| compound | space group | system | theory | result |
|---|---|---|---|---|
| Sr6YMn0.25Sc0.75(BO3)6 | P-1, no. 2 | random alloy | r²SCAN+U | mixing energy 0.4 meV/atom; interaction parameter 0.074 eV per shared site; net spin moment 0.03 μB/atom; density 4.22 g/cm³; volume above Vegard's law 0.0 % |
| Bi0.75Sb0.25Te | P-3m1, no. 164 | random alloy | r²SCAN+rVV10 | mixing energy 0.5 meV/atom; interaction parameter 0.005 eV per shared site; density 7.60 g/cm³; volume above Vegard's law 0.3 % |